Simulation summary

Calculations on tetragonal AgCu2GaS4 (I-42m) with PET-OMat-S (machine-learned potential) yield a lowest optical phonon at the zone centre (negative if imaginary) of 65.19 cm⁻¹.
With DFT-r2SCAN, we obtain for tetragonal titanium orthosilicate (I41/a) (in the unit cell of ZrSiO4) a lowest optical phonon at the zone centre (negative if imaginary) of 130.1 cm⁻¹, a mean electronic relative permittivity of 5.950, a long-wavelength refractive index (mean over directions) of 2.439 and a birefringence (extraordinary less ordinary index) of -0.087.
With DFT-PBEsol, we obtain for orthorhombic KLi2F3 (Immm) a lowest optical phonon at the zone centre (negative if imaginary) of 126.3 cm⁻¹, a mean electronic relative permittivity of 2.074, a mean lattice thermal conductivity at 300 K of 3.128 W/(m K), a mean lattice thermal conductivity at 300 K with a single isotope of each element of 3.141 W/(m K) and a long-wavelength refractive index (mean over directions) of 1.440.
Calculations on Pt2Ni3Pb4 (P3m1) with DFT-PBEsol yield a lowest optical phonon at the zone centre (negative if imaginary) of 44.23 cm⁻¹.
Calculations on TaPt2 (Cmcm) (-0.75% uniaxial strain along [100]) with DFT-r2SCAN yield a lowest optical phonon at the zone centre (negative if imaginary) of -32.95 cm⁻¹.
Calculations on copper(II) molybdate-III ((010) biaxial strain, ε = -4.5%) with DFT-PBEsol (remark: not the ground state; doubtful) yield a lowest optical phonon at the zone centre (negative if imaginary) of 117.5 cm⁻¹.
Calculations on titanite-type CaSi2O5 with r²SCAN+D3(BJ)-ATM yield a lowest optical phonon at the zone centre (negative if imaginary) of 114.5 cm⁻¹, a mean electronic relative permittivity of 3.097 and a long-wavelength refractive index (mean over directions) of 1.760.
With DFT-HSE06, we obtain for Lu2PdAg (P4/mmm) (+1% uniaxial strain along [110]) a lowest optical phonon at the zone centre (negative if imaginary) of 62.24 cm⁻¹.